Computed values

r²SCAN gives SnAu2MgS4 (space group I-42m) a unit cell volume of 374.5 Å³, a number of formula units Z of 2 and a volume per atom of 23.41 Å³.